Computed values

Gd2MgO2Se2 (space group P4_2/nmc, tetragonal) by r²SCAN → splitting between the top valence band and the next same-spin band 0.08 eV
cesium metavanadate (010) (space group Pbcm, orthorhombic), 12.1 Å film by GGA-PBEsol → E_vac − E_VBM 6.0 eV
Cs3Tl3SrBr8 (space group R-3m) by HSE06 → computed smallest valence-to-conduction band separation at the same k-point 4.59 eV, computed band gap in the presence of spin-orbit coupling 4.18 eV, computed minimum direct band gap with spin-orbit coupling 4.34 eV
Ta2W2MoN5 (space group P3m1, trigonal), +0.8% uniaxial strain along [0001] by PBEsol+DMFT → largest screened d-shell local moment in the paramagnetic phase 0.135 Bohr magnetons, largest instantaneous d-shell magnetic moment 1.706 Bohr magnetons, mass enhancement m*/m 1.047